{"compound": "anatase titanium dioxide", "space_group": "I4_1/amd, tetragonal", "method": "PET-OMAD-S (machine-learned potential)", "unit-cell volume [Å³]": 135.6, "number of atoms in the cell": 12}
{"compound": "Ag8SbAs3", "space_group": "Amm2, orthorhombic", "method": "MACE-MPA-0 (machine-learned potential)", "cell volume [Å³]": 478.3, "number of atoms in the cell": 24, "volume per atom [Å³]": 19.93}